Calculated properties

crystal	symmetry	theory	result
Sr2Cu3Co2N3	Amm2	DFT-r2SCAN	unit cell volume (100 atoms) 1419 Å³
La<sub>2</sub>GeCN<sub>4</sub>F<sub>2</sub>	C2/m	vdW-DF-C09	unit cell volume (20 atoms) 286.7 Å³
Zr2AgCu	P4mm	r2SCAN+SOC	unit cell volume 74.68 Å³; number of formula units Z 1
BeP<sub>2</sub>O<sub>6</sub>	P4<sub>3</sub>2<sub>1</sub>2	DFT-r2SCAN	unit cell volume 421.9 Å³; number of formula units Z 4; volume per atom 11.72 Å³
W2CSe2	R-3m	r2SCAN+D3(BJ)	unit cell volume (hexagonal axes, 15 atoms) 253.0 Å³; volume per atom 16.87 Å³
Ba<sub>4</sub>SO<sub>3</sub>	P-43m	B1WC	unit cell volume (8 atoms) 226.8 Å³
K<sub>2</sub>PbSn<sub>2</sub>Se<sub>4</sub>	C2/m	DFT-r2SCAN	unit cell volume 562.3 Å³; number of formula units Z 2
BaMg2P2	P-3m1	r2SCAN+rVV10	unit cell volume (Z = 1) 124.2 Å³
Si2CNF	Pca21	r2SCAN+rVV10	unit cell volume (20 atoms) 227.6 Å³; volume per atom 11.38 Å³
Ca2ZrTiO6	P4/mmm	rigid-ion Morse (force field)	unit cell volume (10 atoms) 128.4 Å³
La<sub>3</sub>GaO	Pm-3m	r2SCAN+rVV10	unit cell volume (Z = 1) 124.0 Å³
NaPdGa	Pnma	DFT-r2SCAN	unit cell volume 224.6 Å³; number of formula units Z 4
Hf2TiVMo8	P-4m2	DFT-PBEsol	unit cell volume 201.9 Å³; number of atoms in the cell 12
BaSnSb<sub>2</sub>Te<sub>5</sub>	P3m1	HSE06+D3	unit cell volume 292.2 Å³; number of atoms in the cell 9
Mg2Zn3Te5	R3m	DFT-PBEsol	unit cell volume (hexagonal axes) 899.4 Å³; number of atoms in the cell 30; volume per atom 29.98 Å³
LiPdCu4	P4/mmm	DFT-r2SCAN	unit cell volume (Z = 2) 144.6 Å³; volume per atom 12.05 Å³